{"formula": "Mg4ZrZn5", "sg": "P4/mmm", "xc": "PET-OMat-S (machine-learned potential)", "cell volume (Z = 1) [Å³]": 180.1}
{"formula": "C6H5IN2", "sg": "P-1", "xc": "PET-MAD-S 1.6+D3(BJ) (machine-learned potential)", "cell volume (Z = 2) [Å³]": 360.2}
{"formula": "Ta3VN4O4", "sg": "Cm", "xc": "r2SCAN", "cell volume [Å³]": 311.9, "number of atoms in the cell": 24, "volume per atom [Å³]": 13.00}
{"formula": "KNaTe (potassium sodium telluride)", "sg": "Pnma", "xc": "PET-OMat-S (machine-learned potential)", "cell volume (Z = 4) [Å³]": 418.7, "volume per atom [Å³]": 34.89}
{"formula": "TaAg3", "sg": "Pm-3m", "xc": "EAM (force field)", "cell volume (4 atoms) [Å³]": 68.38}
{"formula": "Sn3PtSe8 (tin platinum selenide)", "sg": "P-3m1", "xc": "rVV10", "cell volume [Å³]": 306.4, "number of formula units Z": 1}
{"formula": "GeSi3", "sg": "Fmm2", "xc": "PBE", "cell volume (16 atoms) [Å³]": 359.9}
{"formula": "Zr2TiVSi4", "sg": "Pmm2", "xc": "PBEsol", "cell volume [Å³]": 126.6, "number of formula units Z": 1}
{"formula": "TaReSe4 (tantalum rhenium selenide)", "sg": "P-6m2", "xc": "PBE+D3(BJ)", "cell volume (6 atoms) [Å³]": 121.6}
{"formula": "Bi2Os2O7 (bismuth osmium oxide)", "sg": "Fd-3m", "xc": "r2SCAN", "cell volume [Å³]": 1118, "number of formula units Z": 8}
{"formula": "AlAg2 intermetallic", "sg": "I4/mmm", "xc": "HISS", "cell volume [Å³]": 99.23, "number of formula units Z": 2}
{"formula": "BaNd2MnSeS4", "sg": "C2/m", "xc": "r2SCAN", "cell volume (Z = 4) [Å³]": 884.5}
{"formula": "ZrFeNiSi2 (zirconium iron nickel silicide)", "sg": "I-4m2", "xc": "PBEsol", "cell volume [Å³]": 133.3, "number of formula units Z": 2}
{"formula": "HfTiZnN (hafnium titanium zinc nitride)", "sg": "P6_3mc", "xc": "r2SCAN", "cell volume [Å³]": 114.6, "number of atoms in the cell": 8}
{"formula": "otavite (CdCO3)", "xc": "PET-OMat-S (machine-learned potential)", "cell volume (hexagonal axes, Z = 6) [Å³]": 362.1}
{"formula": "Sn2Pb2S2TeSe", "sg": "Pm", "xc": "rev-vdW-DF2", "cell volume [Å³]": 228.2, "number of formula units Z": 1, "volume per atom [Å³]": 28.52}
{"formula": "Cd3Zn3Se5Te", "sg": "P3m1", "xc": "LDA+U", "cell volume (Z = 1) [Å³]": 301.5, "volume per atom [Å³]": 25.13}
{"formula": "Sc2HfInC (scandium hafnium indium carbide)", "sg": "P4/mmm", "xc": "PET-OMAD-S (machine-learned potential)", "cell volume [Å³]": 90.14, "number of atoms in the cell": 5}
{"formula": "AgCuZnSiTe4", "sg": "I-4", "xc": "r2SCAN", "cell volume (Z = 2) [Å³]": 450.6, "volume per atom [Å³]": 28.16}
{"formula": "In2GaAl2As5 (indium gallium aluminum arsenide)", "sg": "Imm2", "xc": "HSE06", "cell volume [Å³]": 500.3, "number of formula units Z": 2}
{"formula": "C3H20N4O10", "sg": "Fmm2", "xc": "SevenNet-l3i5+D3(BJ) (machine-learned potential)", "cell volume [Å³]": 1173, "number of formula units Z": 4}
{"formula": "MgNi intermetallic", "sg": "Pm-3m", "xc": "r2SCAN", "cell volume (Z = 1) [Å³]": 27.44}
{"formula": "Cs7TaAs4", "sg": "Pmn21", "xc": "r2SCAN+rVV10", "cell volume (24 atoms) [Å³]": 952.8}
{"formula": "Tl2ZrBr6 (thallium zirconium bromide)", "sg": "C2/m", "xc": "r2SCAN", "cell volume [Å³]": 601.7, "number of formula units Z": 2, "volume per atom [Å³]": 33.43}
{"formula": "Ag3PdAuSn intermetallic", "sg": "P1", "xc": "r2SCAN", "cell volume (Z = 1) [Å³]": 105.6, "volume per atom [Å³]": 17.60}
{"formula": "YScIn4N6 (yttrium scandium indium nitride)", "sg": "C2/m", "xc": "PET-MAD-S 1.6 (machine-learned potential)", "cell volume [Å³]": 304.4, "number of atoms in the cell": 24}
{"formula": "Co4Pt intermetallic", "sg": "I4/m", "xc": "r2SCAN", "cell volume [Å³]": 118.8, "number of formula units Z": 2}
{"formula": "S", "sg": "P4_2/mnm", "xc": "PBEsol+D3(BJ)", "remark": "doubtful: it relaxed to a cell whose proportions differ from the given one's by over 8%", "cell volume (4 atoms) [Å³]": 74.61}
{"formula": "Ti2W3N5 (titanium tungsten nitride)", "sg": "Cm", "xc": "r2SCAN", "cell volume [Å³]": 394.8, "number of formula units Z": 4}
{"formula": "chalcopyrite AgAlS2", "sg": "I-42d", "xc": "PBEsol", "cell volume (Z = 4) [Å³]": 330.8, "volume per atom [Å³]": 20.67}
{"formula": "LiSbHf2O6", "sg": "I-42m", "xc": "MACE-MPA-0 (machine-learned potential)", "cell volume (Z = 2) [Å³]": 262.3}
{"formula": "RbTe4 (rubidium telluride)", "sg": "Pbcm", "xc": "r2SCAN+rVV10", "cell volume (Z = 16) [Å³]": 3230, "volume per atom [Å³]": 40.37}